Calculated properties

## RaCa2Pt in Cmcm
r2SCAN+rVV10 results
elastic shear modulus: 12 GPa
Young's modulus (Y): 30 GPa

## C11H9NO2 in P-1
r2SCAN+rVV10 results
elastic shear modulus: 4.6 GPa
Young's modulus (Y): 12.3 GPa
Poisson's ratio ν: 0.35
ρ: 1.48 g/cm^3
bulk modulus under hydrostatic loading: 12.5 GPa
universal anisotropy factor AU: 10

## Ni16Mo2Ta4Ge7 in I4/mmm
r2SCAN results
elastic shear modulus: 85 GPa
Young's modulus (Y): 225 GPa

## delta-germanium disulphide
r2SCAN+rVV10 results
elastic shear modulus: 12.8 GPa
Young's modulus (Y): 31.0 GPa
Poisson's ratio ν: 0.21
ρ: 3.16 g/cm^3
bulk modulus under hydrostatic loading: 16.3 GPa
universal anisotropy factor AU: 3.1
experimental value: GeS2 (amorphous): shear modulus 6.06 GPa (glass, listed for glass transition range), Young's modulus 20 GPa, bulk modulus 13.5 GPa; GeS2 (phase not stated): density 3.09 g/cm³

## Pd5AuSi in P4/mmm
r2SCAN results
elastic shear modulus: 54.2 GPa
Young's modulus (Y): 147 GPa
Poisson's ratio ν: 0.36
ρ: 11.7 g/cm^3
bulk modulus under hydrostatic loading: 174 GPa
universal anisotropy factor AU: 0.61

## C13H18BrNO2 in P-1
r2SCAN+rVV10 results
elastic shear modulus: 6.3 GPa
Young's modulus (Y): 16.2 GPa
Poisson's ratio ν: 0.29
ρ: 1.59 g/cm^3
bulk modulus under hydrostatic loading: 11.9 GPa
universal anisotropy factor AU: 2.8

## Ag3BiO3 in I41
r2SCAN results
elastic shear modulus: 18.4 GPa
Young's modulus (Y): 50.3 GPa
Poisson's ratio ν: 0.37
ρ: 8.62 g/cm^3
bulk modulus under hydrostatic loading: 63.2 GPa
universal anisotropy factor AU: 0.21

## Zn2Zr4C in Fd-3m
r2SCAN results
elastic shear modulus: 58.2 GPa
Young's modulus (Y): 152 GPa
Poisson's ratio ν: 0.31
ρ: 6.82 g/cm^3
bulk modulus under hydrostatic loading: 130 GPa
universal anisotropy factor AU: 0.09

## CaMn3Al9 in C2/m
r2SCAN results
elastic shear modulus: 66 GPa
Young's modulus (Y): 156 GPa

## TaCoRuIr in Pmmm
r2SCAN results
elastic shear modulus: 139 GPa
Young's modulus (Y): 356 GPa
Poisson's ratio ν: 0.28
ρ: 15.9 g/cm^3
bulk modulus under hydrostatic loading: 267 GPa
universal anisotropy factor AU: 0.99

## NiY2Dy in Pnma
r2SCAN results
elastic shear modulus: 19 GPa
Young's modulus (Y): 51 GPa

## CoFeAlO4 in P4122
r2SCAN+U results
elastic shear modulus: 85.3 GPa
Young's modulus (Y): 223 GPa
Poisson's ratio ν: 0.31
ρ: 4.82 g/cm^3
bulk modulus under hydrostatic loading: 196 GPa
universal anisotropy factor AU: 0.75

## Hf3Sc2Ge4 in Pnma
r2SCAN+rVV10 results
elastic shear modulus: 64 GPa
Young's modulus (Y): 163 GPa

## alpha-silver aluminium oxide
r2SCAN results
elastic shear modulus: 64 GPa
Young's modulus (Y): 171 GPa

## C7H8Br2 in P-1
r2SCAN+rVV10 results
elastic shear modulus: 3.3 GPa
Young's modulus (Y): 8.9 GPa
Poisson's ratio ν: 0.35
ρ: 2.09 g/cm^3
bulk modulus under hydrostatic loading: 9.7 GPa
universal anisotropy factor AU: 6.0

## GaAg2Y in P6_3/mmc
r2SCAN results
elastic shear modulus: 30.2 GPa
Young's modulus (Y): 81.4 GPa
Poisson's ratio ν: 0.35
ρ: 7.65 g/cm^3
bulk modulus under hydrostatic loading: 87.8 GPa
universal anisotropy factor AU: 0.18